Calculated properties

## trigonal CaBe2As2 (space group P-3m1), at 600 K
r²SCAN results
lattice thermal conductivity along the a axis: 13 W m⁻¹ K⁻¹
lattice thermal conductivity along the b axis: 13 W m⁻¹ K⁻¹
lattice thermal conductivity along the c axis: 6.8 W m⁻¹ K⁻¹

## Cs2Au2Se3 (space group C2/c)
r²SCAN+rVV10 results
11 component of the elastic stiffness tensor in Voigt notation: 29.6 GPa
12 component of the elastic stiffness tensor in Voigt notation: 10.2 GPa
13 component of the elastic stiffness tensor in Voigt notation: 11.3 GPa
22 component of the elastic stiffness tensor in Voigt notation: 26.5 GPa
23 component of the elastic stiffness tensor in Voigt notation: 17.0 GPa
33 component of the elastic stiffness tensor in Voigt notation: 26.6 GPa

## Sc3Mg3Zn2 (space group R3m)
r²SCAN results
ρλ along the worst axis: 24.1 ×10⁻¹⁶ Ω m²

## triclinic K2ReBrCl6 (space group P1)
r²SCAN+rVV10 results
magnetic moment: 0.00 μ_B/atom

## monoclinic Ag5Zn2Ga4 (space group C2/m)
r²SCAN results
450 nm reflectance: 76 %
550 nm reflectance: 74 %
633 nm reflectance: 73 %
650 nm reflectance: 72 %

## tetragonal GeSi6C7 (space group I-4m2)
GGA-PBEsol results
remark: doubtful
relative permittivity ε_r (electronic contribution, averaged over directions): 7.195
mean κ_lat (T = 300 K): 206.8 W m⁻¹ K⁻¹
κ_L perpendicular to c at 300 K: 257.1 W m⁻¹ K⁻¹
mean phonon thermal conductivity κ_ph at 300 K, excluding phonon-isotope scattering: 257.4 W m⁻¹ K⁻¹
n_avg (long-wavelength limit, mean over directions): 2.682

## MgZr2Au3 (space group P4/mmm)
SevenNet-l3i5 (machine-learned potential) results
lowest zone-center optical phonon frequency (negative if imaginary): 47.49 1/cm

## trigonal K3Cu2MgCl9 (space group P-3m1)
r²SCAN shifted to the HSE06 gap results
real part of the refractive index at 589 nm with the electric field perpendicular to c: 0.59
n_c(589 nm): 1.02

## cubic molybdenum monocarbide
DFT-LDA results
remark: doubtful: it includes the strain energy of another functional's geometry
ΔE relative to the WC-type structure: 303.3 meV/atom

## film of orthorhombic IrSi (011) on orthorhombic Ca2Ga2O5 (010)
r²SCAN+rVV10 results
remark: this method failed a lab check: work of separation
work of separation (WoS): 2.00 J m⁻²

## tetragonal CaB2C2 (space group I4/mcm), B-on-C antisite
r²SCAN with HSE06 band edges results
remark: further charges may be stable
Franck-Condon shift d_FC for capture of a hole by a center of charge -1: 0.12 eV
emission FWHM at 300 K for hole capture in charge state -1: 0.19 eV

## a-SrTiO3, H interstitial, mean over sites
r²SCAN results
remark: the same calculation in HSE06 failed its lab check; a learned potential made the glass
trap level E_t − E_v (0/+): 3.21 eV
trap level E_t − E_v (-/0): 2.86 eV
trap level E_t − E_v (-/+): 3.03 eV

## BaBe2(BO3)F3 (space group P63)
HSE results
calculated band gap: 8.23 eV

## monoclinic Ba2La(CO3)3F (space group P21/m), at 300 K
r²SCAN results
frequency at 50% cumulative lattice thermal conductivity for 100 nm grains: 53 1/cm

## cubic MgIrPtZn (space group F-43m), neutral N interstitial, 32-atom cell
GGA-PBEsol results
density of states within about 0.4 eV of the Fermi energy: 0.356 states/eV per atom

## Pt2ZrIn (space group Pmmn)
r²SCAN results
450 nm reflectance: 47 %
550 nm reflectance: 49 %
633 nm reflectance: 52 %
650 nm reflectance: 52 %

## rhombohedral Mn3PtO8 (space group R-3m)
r²SCAN+U+rVV10 results
valence-band hole effective mass within the ab plane: 2.4 m_e
c-axis hole effective mass: 2.8 m_e

## RbLaNb2O7 (space group Imma)
r²SCAN results
VB1–VB2 splitting: 0.01 eV

## beta-silicon nitride, Si-on-N antisite, site 2c at 1/3 2/3 0.25
DD-RSH-CAM results
remark: further charges may be stable
trap level E_t − E_v (-/0): 4.92 eV
trap depth E_c − E_t (-/0): 2.00 eV

## monoclinic SrLaI4 (space group C2/c)
r²SCAN with spin–orbit coupling results
remark: The undoped crystal's own electrons and holes change the coefficient by 10 μV/K or more up to 10²⁰ per cm³ at 300 K, up to 10²⁰ at 600 K and up to 10²⁰ at 900 K, and the second set's often at heavier doping and lower temperature too. Those values hang on the overlap, and on giving electrons and holes the same relaxation time. r2SCAN can close a real gap
Seebeck coefficient at zero doping and 300 K with 1/τ(E) ∝ DOS(E): 21 μV K⁻¹
Seebeck coefficient at zero doping and 600 K with 1/τ(E) ∝ DOS(E): 29 μV K⁻¹
Seebeck coefficient at zero doping and 900 K with 1/τ(E) ∝ DOS(E): 33 μV K⁻¹

## trigonal BaLuO6I (space group P312), +3% biaxial strain in the (0001) plane
BLYP results
V/N: 18.4 Å³ per atom

## monoclinic Sc6PtP2S3 (space group C2/m)
r²SCAN results
DOS at E_F with SOC: 0.50 per eV per atom
binding energy per atom relative to free atoms (SOC included): 5.55 eV/atom

## tetragonal MgZr2Ir9 (space group P4/mmm)
r²SCAN results
11 component of the elastic stiffness tensor in Voigt notation: 393 GPa
12 component of the elastic stiffness tensor in Voigt notation: 221 GPa
13 component of the elastic stiffness tensor in Voigt notation: 219 GPa
33 component of the elastic stiffness tensor in Voigt notation: 390 GPa
44 component of the elastic stiffness tensor in Voigt notation: 184 GPa
66 component of the elastic stiffness tensor in Voigt notation: 188 GPa

## tetragonal Ni5Zn2Si (space group I4/mmm)
r²SCAN results
V_zz at the Zn nucleus: -1.57 ×10²¹ V/m²
EFG asymmetry (Zn): 0.00
Zn quadrupolar coupling constant C_Q (absolute value): 4.64 MHz
maximum zinc nuclear quadrupole resonance (NQR) frequency: 1.39 MHz
V_zz at the Si nucleus: -0.20 ×10²¹ V/m²
EFG asymmetry (Si): 0.00

## monoclinic TaW2Mo (space group C2/m)
r²SCAN results
modulus of rigidity: 131 GPa
Young's modulus (Y): 339 GPa

## danburite (CaSi2B2O8), (100) slab, top layer O, then 2 B, 2 O and 2 O, from the bulk band edges
HSE results
surface IP: 8.15 eV

## hexagonal Ca3FeN3 (space group P63/m), at 300 K
r²SCAN results
κ_lat: 6.3 W m⁻¹ K⁻¹
lattice thermal conductivity κ_pure of isotopically pure material: 6.4 W m⁻¹ K⁻¹
lattice thermal conductivity including grain-boundary scattering (100 nm grains): 4.0 W m⁻¹ K⁻¹
thermal diffusivity α (lattice only): 2.9 mm²/s
C_V: 2.17 MJ/(m³ K)
anharmonic phonon linewidth as a percentage of phonon frequency (weighted by heat capacity): 2.0

## Na2BaGeTe4 (space group I-42m)
r²SCAN+rVV10 results
mean atoms-in-molecules (AIM) basin volume for Na: 10.8 Å³
mean atoms-in-molecules (AIM) basin volume for Ba: 28.5 Å³
mean atoms-in-molecules (AIM) basin volume for Ge: 19.4 Å³
mean atoms-in-molecules (AIM) basin volume for Te: 47.0 Å³

## orthorhombic Cs2CeO3 (space group Cmc21)
r²SCAN shifted to the HSE06 gap results
refractive index along the a axis at 589 nm: 1.84
n_b(589 nm): 1.90
n_c(589 nm): 1.93

## amorphous SiO2, Pb on Si's site
HSE results
remark: this method failed its lab check; a learned potential made the glass; HSE06 spreads holes too much in silica
site-to-site standard deviation of the ε(+1/0) transition level relative to the valence band maximum: 0.10 eV
site-to-site standard deviation of the ε(0/-1) transition level relative to the valence band maximum: 0.25 eV
site-to-site standard deviation of the ε(-1/-2) transition level relative to the valence band maximum: 0.27 eV

## rhombohedral Zn3FeCr8S16 (space group R3m)
r²SCAN results
⟨μ_spin(Fe)⟩ including induced moments: 4 μ_B

## tetragonal ordered Hf0.25Zr0.75O2 (space group I-42m), Al on the Zr site, site 2b at 0 0 0.5, in the growth that favours it most
r²SCAN with HSE06 band edges results
defect formation energy at the valence band maximum (q = +3): -1.30 eV
defect formation energy at the valence band maximum (q = 0): 2.55 eV
defect formation energy at the valence band maximum (q = -1): 3.52 eV